Computed values

* ScIrAs (space group P-62m): DFT (r2SCAN) density of states at the Fermi energy 0.53 per eV per atom
* RhPdSn6 (space group C2/m): DFT (r2SCAN) density of states at the Fermi energy 0.27 per eV per atom
* Ca2NiPt3Sb4 (space group P-4m2): DFT (r2SCAN) density of states at the Fermi energy 0.48 per eV per atom
* Ca3Ir4Ge13 (space group Pm-3n): DFT (r2SCAN) density of states at the Fermi energy 0.34 per eV per atom
* VRuB (space group P-62m): DFT (r2SCAN) density of states at the Fermi energy 0.46 per eV per atom
* Co3In2Ge2 (space group C2/m): DFT (r2SCAN) density of states at the Fermi energy 0.42 per eV per atom
* La2Ag2Si3 (space group Cmcm): DFT (r2SCAN) density of states at the Fermi energy 0.22 per eV per atom
* Y4CP (space group C2/c): r²SCAN+rVV10 density of states at the Fermi energy 0.55 per eV per atom
* Mn3S4 (space group P-1): DFT (r2SCAN) density of states at the Fermi energy 0.10 per eV per atom
* Co5Ni7 (space group Cmmm): DFT (r2SCAN) density of states at the Fermi energy 0.80 per eV per atom
* Ti6Pt5Zn (space group C2/m): DFT (r2SCAN) density of states at the Fermi energy 0.65 per eV per atom
* SrMn5As3 (space group Cmcm): DFT (r2SCAN) density of states at the Fermi energy 0.49 per eV per atom
* Nb5IrPt4 (space group P4/mmm): DFT (r2SCAN) density of states at the Fermi energy 0.59 per eV per atom
* Ba3Au (space group P4/mmm): DFT (r2SCAN) density of states at the Fermi energy 0.73 per eV per atom
* Ag2Zn2F7 (space group Fd-3m): DFT (r2SCAN) density of states at the Fermi energy 0.23 per eV per atom
* WPd6Cu5 (space group Cmmm): DFT (r2SCAN) density of states at the Fermi energy 0.46 per eV per atom